First-principles data

According to r²SCAN, Sc2TiAlO (P4/mmm) (remark: metallic, and in good metals electrons carry most of the heat) has a bulk over shear modulus of 1.58, a longitudinal sound speed of 7.51 km/s, a transverse sound speed of 4.40 km/s, a mean sound speed of 4.87 km/s, a Debye temperature of 577 K and a minimum lattice thermal conductivity of 1.4 W/(m K).